Calculated properties

Ba3AuP [P2_1/m, monoclinic]; r2SCAN+rVV10; mean Bader charge on barium atoms 1.03 e; mean Bader charge on gold atoms -1.22 e; mean Bader charge on phosphorus atoms -1.88 e
V5GaSi2 [I4/mcm]; DFT (r2SCAN); plasma energy ħω_p 1.85 eV; rms electron group velocity at EF 1.55 ×10⁵ m/s; λ × ρ0 24.2 ×10⁻¹⁶ Ω m²; minimum unscreened plasma frequency 1.71 eV; largest intraband plasma frequency 1.92 eV; best-axis ρλ 23.6 ×10⁻¹⁶ Ω m²
MgHg2ZnSe4 [I-4, tetragonal]; DD-r2SCANH with spin-orbit coupling; calculated Eg 1.46 eV
(021)-oriented Ba4In2O7 surface [Cmcm, orthorhombic], a half-occupied layer of In termination above Ba; r2SCAN+rVV10; calculated surface gap 1.27 eV